Within r2SCANh, trigonal La7Ti8VSb8O48 [P312, #149] is found to have a cell volume of 938.9 Å³ and a number of formula units Z of 1.
Within PET-OMat-S (machine-learned potential), rhombohedral HgCd6S7 [R3m, #160] is found to have a cell volume (hexagonal axes) of 1104 Å³ and a number of formula units Z of 3.
Ti4Ru3Pt [Pmmm] was studied in DFT (r2SCAN), where its cell volume equals 117.5 Å³ and its number of formula units Z equals 1.
Within PET-OMat-S (machine-learned potential), orthorhombic Cr2Sn3Ge [Amm2, #38] is found to have a cell volume of 212.0 Å³ and a number of formula units Z of 2.